At the r2SCAN level, ZrRhGe in P-62m shows an optical reflectivity R at 450 nm of 50 %, an optical reflectivity R at 550 nm of 51 %, an optical reflectivity R at 633 nm of 50 % and an optical reflectivity R at 650 nm of 50 %. At the r2SCAN level, Sc2MgIn2 in P4/mbm shows an optical reflectivity R at 450 nm of 46 %, an optical reflectivity R at 550 nm of 50 %, an optical reflectivity R at 633 nm of 55 % and an optical reflectivity R at 650 nm of 56 %.